According to r2SCAN meta-GGA, BaSrCa4 (space group F-43m) has a log moment slope with log volume of -0.02 and a hydrostatic bulk modulus of 14.8 GPa.

According to SevenNet-l3i5 (machine-learned potential), Ba2O6ScSn (space group #225) (remark: without LO-TO splitting) has a top optical phonon of 681 cm-1.

At the HSE06+D3(BJ) level, Br3V (space group #12) (non-spin-polarized) shows a volume of 23.9 Å³/atom.

According to DFT (PBEsol), HfW3N2 (space group P4mm) has an elastic constant C33 of 561.3 GPa, an elastic constant C44 of 144.6 GPa, a Poisson's ratio (Hill average) of 0.279, a longitudinal speed of sound in a polycrystal of 5.682 km/s, a transverse speed of sound in a polycrystal of 3.145 km/s and an elastic Debye temperature of 450.9 K.

At the r2SCAN+DMFT at 600 K with a fixed double counting level, B2 CoGa (space group #221) shows a magnetic ions' share of the states at the poorer edge of the gap by DMFT, taken as 0 if there is no gap or a wide band sets it of 0.00 %.

According to DFT (PBEsol), the point defect Pb_Ge in BaGa2GeMn (space group #10) (substituted fraction x = 1/6) has a density of states within about 0.4 eV of the Fermi level of 0.388 states/eV per atom, a spin polarisation near the Fermi level of 4.35 %, a net spin moment of the cell of 1.193 μB and a largest spin moment on one atom of 0.744 μB.

At the r2SCAN meta-GGA level, Ca2Rh2In (space group P4/mbm) shows a volume of 21.5 Å³/atom.

According to rMS-RPBEl, Nb4NiPd3Ta4 (space group #107) (at 6 gigapascals) has a density of states within about 0.4 eV of the Fermi level of 0.752 states/eV per atom.

At the r2SCAN meta-GGA level, AgO4SeTl (space group #82) shows an electrons per atom (filled shells, Se 4p) of 1.4, a band centre from the valence band top (filled shells, Se 4p) of -6.34 eV, an electrons per atom (filled shells, O 2p) of 4.9 and a band centre from the valence band top (filled shells, O 2p) of -3.28 eV.

At the r2SCAN+rVV10 level, amorphous Ge14.29Sb28.57Te57.14 (at.%) (remark: a learned potential made the glass; this method failed its lab check; its conductivities tend to be low) shows a Allen-Feldman thermal conductivity (100 K) of 0.155 W/(m K), a Allen-Feldman thermal conductivity (150 K) of 0.162 W/(m K), a Allen-Feldman thermal conductivity (200 K) of 0.164 W/(m K), a Allen-Feldman thermal conductivity (250 K) of 0.166 W/(m K), a Allen-Feldman thermal conductivity (400 K) of 0.167 W/(m K) and a Allen-Feldman thermal conductivity (500 K) of 0.167 W/(m K).

According to r2SCAN+rVV10, S2Se2Tl3V (space group #42) has a volume of 27.7 Å³/atom.

According to r2SCAN meta-GGA, CaS3Sn2 (space group #139) (+1.5% axial strain along [100] at fixed cross-section) has a calculated smallest direct gap of 0.373 eV.

According to M08-HX, SnSi3 (space group Imm2) (+1.6% uniaxial strain along [001]) has a calculated band gap of 2.47 eV.

At the r2SCAN meta-GGA level, Cr4ZrSe8 (space group P-3m1) (on the lattice of Cr4TiSe8) shows a density of states within about 0.4 eV of the Fermi level of 0.300 states/eV per atom, a spin polarisation near the Fermi level of 55.43 % and a largest spin moment on one atom of 3.011 μB.

At the HSE06 hybrid DFT level, PdAuZn (space group I4mm) (+1.5% biaxial strain in the (001) plane) shows a calculated band gap of 0.00 eV.

According to r2SCAN with HSE06 band edges, the point defect Zn_Ga in As4Ga2SiZn (space group #121) (under the most favorable growth conditions for the defect) has a formation energy with Fermi level in mid gap of -0.29 eV.